| compound | symmetry | system | functional | remark | result |
|---|---|---|---|---|---|
| Ca2Ni3AlP4 | P-4m2 | - | r2SCAN meta-GGA | - | bare plasma frequency ωpl 3.10 eV; rms electron group velocity at EF 4.52 ×10⁵ m/s; bulk resistivity × electron mean free path 25.5 ×10⁻¹⁶ Ω m²; min. plasma freq. 1.92 eV; largest principal plasma frequency 3.55 eV; product of resistivity and electron mean free path along the most favourable axis 20.5 ×10⁻¹⁶ Ω m² |
| terbium indate | P63cm | - | r2SCAN meta-GGA | - | elastic tensor component C11 231 GPa; elastic tensor component C12 120 GPa; elastic tensor component C13 118 GPa; elastic tensor component C33 274 GPa; elastic tensor component C44 71.4 GPa |
| Ca2BiScO6 | P21/c | conduction-band electrons | r2SCAN + SOC | - | largest ratio of power factor to scattering time at room temperature 8.5 ×10¹⁰ W/(m K² s); largest ratio of power factor to scattering time at 600 K 26 ×10¹⁰ W/(m K² s); largest ratio of power factor to scattering time at 900 K 43 ×10¹⁰ W/(m K² s) |
| Ba6TeSe3S2 | C2/m | holes | HSE06 + SOC | - | Seebeck coefficient at 600 K and a carrier concentration of 1e+18 cm⁻³ 552 μV/K; Seebeck coefficient at 600 K and a carrier concentration of 1e+19 cm⁻³ 354 μV/K; Seebeck coefficient at 600 K and a carrier concentration of 1e+20 cm⁻³ 169 μV/K; Seebeck coefficient at 600 K and a carrier concentration of 1e+21 cm⁻³ 61 μV/K |
| Hf4AuGeN2 | P-6m2 | - | r2SCAN meta-GGA | - | Hf 5d projected DOS at the Fermi level (states/eV per Hf atom) 0.43; Au 5d projected DOS at the Fermi level (states/eV per Au atom) 0.10; Ge 4s projected DOS at the Fermi level (states/eV per Ge atom) 0.036; Ge 4p projected DOS at the Fermi level (states/eV per Ge atom) 0.35; N 2p projected DOS at the Fermi level (states/eV per N atom) 0.077 |
| HfGeO4 | I41/a | - | r2SCAN+rVV10 | - | highest AO figure of merit for longitudinal acoustic waves 1.13 10⁻¹⁵ s³/kg; max. Brillouin FOM (n⁷p²/ρv) 25.0 10⁻⁹ m² s/kg; mean refractive index change per unit pressure -0.86 10⁻³ per GPa; stress-optical constant C_max 4.47 per TPa |
| rhombohedral Ni3S2(10-11)/cubic MgAl2O4(100) Schottky contact | - | - | r2SCAN+rVV10 with HSE06 band edges | this method failed a lab check: a barrier's change between two metals on one substrate | Ec − EF at the interface 3.23 eV; EF − Ev at the interface 4.04 eV |
| Ti2VMo3 | Cmmm | - | r2SCAN meta-GGA | - | imaginary dielectric function ε2 (interband only) at 0.5 eV 102; imaginary dielectric function ε2 (interband only) at 0.75 eV 41; imaginary dielectric function ε2 (interband only) at 1 eV 25; imaginary dielectric function ε2 (interband only) at 1.25 eV 25; imaginary dielectric function ε2 (interband only) at 1.5 eV 20; imaginary dielectric function ε2 (interband only) at 2 eV 23 |
| PtCuAl2 | Fm-3m | - | r2SCAN meta-GGA | - | wavelength of the dip in R(λ) 740 nm; reflectivity at the dip wavelength 35 % |
| FeO4 | C2/c | external pressure of 1.5 GPa | G0W0+BSE | - | optical gap (lowest bright exciton) 1.665 eV |
| CsCdBi | P4/nmm | - | r2SCAN meta-GGA | without LO-TO splitting | maximum zone-center phonon frequency (no LO-TO splitting) 120 cm-1 |
| SrLaBi2S6 | P21/c | - | r2SCAN+rVV10 | - | elastic tensor component C46 0.7 GPa |
| Ta2BP | P63/mmc | - | r2SCAN meta-GGA | - | K0 232 GPa |
| SrPdSn2 | R-3m | - | r2SCAN meta-GGA | - | ε1 at 633 nm -0.23; imaginary permittivity ε″ at 633 nm 15 |
| Y2Si3O3N4 | P-421m | holes | r2SCAN + SOC | - | largest ratio of power factor to scattering time at room temperature 5.8 ×10¹⁰ W/(m K² s); largest ratio of power factor to scattering time at 600 K 14 ×10¹⁰ W/(m K² s); largest ratio of power factor to scattering time at 900 K 20 ×10¹⁰ W/(m K² s) |
| Hf2PtGa2 | P4/mbm | - | r2SCAN meta-GGA | - | average interband dielectric loss factor ε″ over the 800–2500 nm band 20 |
| VTaNbN3 | P3m1 | external pressure of 6 GPa | r2SCAN meta-GGA | - | DOS within ~0.2 eV of EF 0.576 states/eV per atom |
| W4Pd | Fmmm | - | DFT (PBEsol) | - | heat of formation 0.05 eV atom⁻¹ |
| BaYPd8B2 | P6/mmm | - | r2SCAN meta-GGA | metallic, and in good metals electrons carry most of the heat | Pugh ratio (K/G) 2.48; longitudinal speed of sound 4.66 km/s; transverse acoustic velocity 2.39 km/s; Debye sound velocity vD 2.67 km/s; T_Debye 312 K; κph,min 0.81 W m⁻¹ K⁻¹ |
| zinc metagermanate ilmenite | - | germanium-on-zinc antisite | DD-RSH-CAM | further charges may be stable | (0/2+) CTL above the VBM 4.73 eV; (0/2+) CTL below the CBM 1.11 eV |
| AgInGeSe4 | I-4 | - | r2SCAN+rVV10 and r2SCAN | signs depend on the cell's orientation | d14 coefficient 7.2 pC/N; d15 coefficient 0.6 pC/N; d31 coefficient -0.6 pC/N; d36 coefficient 3.9 pC/N |
| CaAg2Ga6 | Immm | - | r2SCAN meta-GGA | - | EFG Vzz (Ca) -1.15 ×10²¹ V/m²; Ca-site field-gradient asymmetry parameter 0.79; absolute value of the nuclear quadrupole coupling constant of calcium 1.14 MHz; max. NQR freq. (Ca) 0.228 MHz; EFG Vzz (Ag) -3.70 ×10²¹ V/m²; Ag-site field-gradient asymmetry parameter 1 |
| PaHfMoO6 | P-31c | - | r2SCAN+U | - | largest on-site spin moment (sphere-integrated) 1.87 Bohr magnetons; average spin splitting within 1 eV below the valence band maximum 0.012 eV; splitting between spin-up and spin-down bands averaged over the bottom 1 eV of empty states 0.011 eV; relative energy of the lowest-lying non-altermagnetic spin structure (lowest altermagnet taken as zero) 0.1 meV per magnetic atom |
| K2Mg2AsP | P4mm | arsenic vacancy | r2SCAN+rVV10 with HSE06 band edges | - | ZPL position for electron capture by a center of charge +2 1.78 eV; Franck-Condon shift dFC for capture of an electron by a center of charge +2 0.37 eV; mean phonon energy ħω for electron capture at q = +2 30 meV; lower bound on the electron–phonon coupling strength (Huang–Rhys S) for electron capture at defect charge +2 12.1; classical electron capture barrier for charge state +2 1.37 eV; luminescence band maximum for radiative capture of an electron by the defect with charge +2 1.42 eV |
| KSb2 | C2/m | - | r2SCAN+rVV10 | - | electron effective mass 0.18 mₑ |
| TlP2IO8 | C2/m | - | r2SCAN meta-GGA | - | average Bader volume per Tl atom 31.6 Å^3; average Bader volume per P atom 3.0 Å^3; average Bader volume per I atom 12.6 Å^3; average Bader volume per O atom 16.3 Å^3 |
| NiV2(PO4)3 | P-1 | - | r2SCAN+U | - | electron occupation of the 2p subshell per oxygen atom 5.0; VBM-referenced center of mass of the occupied O 2p partial DOS -4.88 eV |
| Gd5As2O10I | C2/m | - | r2SCAN shifted to the HSE06 gap | - | refractive index (589 nm, 3° from c) 2.11; nb(589 nm) 2.16; 589 nm index of refraction with vibration direction approximately normal to (100) 2.19 |
| ScHfCu2Ge2 | P3m1 | - | r2SCAN meta-GGA | - | bare plasma frequency ωpl 3.08 eV; rms electron group velocity at EF 3.88 ×10⁵ m/s; bulk resistivity × electron mean free path 20.8 ×10⁻¹⁶ Ω m²; min. plasma freq. 2.51 eV; largest principal plasma frequency 3.32 eV; product of resistivity and electron mean free path along the most favourable axis 18.5 ×10⁻¹⁶ Ω m² |
| hexagonal Zr3Al3C5(0001)/orthorhombic CaAg(111) interface | - | - | r2SCAN+rVV10 | - | interface separation energy 1.90 J/m^2; d_min (film–substrate) 2.29 angstrom; contact potential difference Φ(film) − Φ(substrate) 1.55 eV |
| Ac3PtO6 | P2/m | - | r2SCAN meta-GGA | - | electron occupation of the 2p subshell per oxygen atom 4.7; VBM-referenced center of mass of the occupied O 2p partial DOS -2.43 eV |
| BaMnB2O5 | P21/c | - | r2SCAN+U | - | total magnetic moment per atom 0.00 μB/atom |